First-principles data

When the La-Y-Ni-Rh compound LaYNiRh [Amm2, No. 38] is calculated with r2SCAN, the La 5d projected DOS at the Fermi level (states/eV per La atom) is 0.63, the La 4f projected DOS at the Fermi level (states/eV per La atom) is 0.076, the Y 4d projected DOS at the Fermi level (states/eV per Y atom) is 0.61, the Ni 3d projected DOS at the Fermi level (states/eV per Ni atom) is 0.24 and the Rh 4d projected DOS at the Fermi level (states/eV per Rh atom) is 0.24.